1. Fm-3m Ir(100) on P63/m Si3N4(10-10): r2SCAN+rVV10 with HSE06 band edges (remark: this method failed a lab check: a barrier's change between two metals on one substrate) ΦBn 3.89 eV, ΦBp 1.90 eV
2. Cs4Ge(P2Se6)2 in Pca21: r2SCANh computed energy band gap 2.4 eV [measured: Cs4Ge(P2Se6)2 (orthorhombic): band gap = 2.0 eV]